At the r²SCANh, of the electrons alone, at long wavelengths level, barium zirconate (Pm-3m) shows a birefringence δ of 0.001 and a n of 2.069.

According to r²SCAN, of the electrons alone, at long wavelengths, Br1 Mg1 N1 Zn1 (Pna21) has a birefringence δ of 0.127 and a n of 2.017.

At the PBE0, of the electrons alone, at long wavelengths level, TlBiF4 (P21/m) shows a birefringence δ of 0.141 and a n of 1.811.

When MgB2O4 (phase not stated) is measured, the refractive index is 1.66 (at 589 nm, greatest principal value). At the r²SCAN, of the electrons alone, at long wavelengths level, magnesium metaborate (I41/acd) shows a birefringence δ of 0.043 and a n of 1.431.

At the r²SCAN, of the electrons alone, at long wavelengths level, Hf3Ni3Sb4 (I-43d) shows a birefringence δ of 0.000 and a n of 5.306.

At the r²SCAN, of the electrons alone, at long wavelengths level, B2 Cs1 O6 Ta1 (Pmn21) shows a birefringence δ of 0.022 and a n of 1.792.

At the HSE06, of the electrons alone, at long wavelengths level, pyrochlore Pb2Ta2O7 (Fd-3m) shows a birefringence δ of 0.000 and a n of 2.375.

According to r²SCAN, of the electrons alone, at long wavelengths, Al1 La4 O12 Sc3 (P21/c) has a birefringence δ of 0.036 and a n of 2.139.

At the HSE06, of the electrons alone, at long wavelengths level, Al1 B1 Ba1 O4 (Cm) shows a birefringence δ of 0.025 and a n of 1.665.

At the HSE06, of the electrons alone, at long wavelengths level, Ba3 O7 Sr4 (Immm) shows a birefringence δ of 0.005 and a n of 1.877.